Cu1 Ge2 Pd1 Y1 (space group I-4m2) was studied in DFT (r2SCAN), where its EFG Vzz (Y) equals 0.76 ×10²¹ V/m², its ηQ(Y) equals 0.00, its EFG Vzz (Pd) equals -0.21 ×10²¹ V/m², its ηQ(Pd) equals 0.00, its unsigned quadrupole coupling constant (QCC) of Pd equals 3.37 MHz and its frequency of the uppermost Pd NQR line equals 1.01 MHz. Within DFT (r2SCAN), La1 Mg1 Sc1 Zn1 (space group P4mm) is found to have an EFG Vzz (La) of -11.9 ×10²¹ V/m², a ηQ(La) of 0.00, an unsigned quadrupole coupling constant (QCC) of La of 59.2 MHz, a frequency of the uppermost La NQR line of 12.7 MHz, an EFG Vzz (Sc) of 2.24 ×10²¹ V/m² and a ηQ(Sc) of 0.00. Within DFT (r2SCAN), Pd3PtAl4 (space group R3) is found to have an EFG Vzz (Pd) of 0.93 ×10²¹ V/m², a ηQ(Pd) of 0.77, an unsigned quadrupole coupling constant (QCC) of Pd of 14.8 MHz and a frequency of the uppermost Pd NQR line of 4.07 MHz. Si1 Zn23 Zr6 (space group Fm-3m) was studied in DFT (r2SCAN), where its EFG Vzz (Zr) equals 2.01 ×10²¹ V/m², its ηQ(Zr) equals 0.00, its unsigned quadrupole coupling constant (QCC) of Zr equals 8.55 MHz, its frequency of the uppermost Zr NQR line equals 2.57 MHz and its EFG Vzz (Si) equals 0.00 ×10²¹ V/m².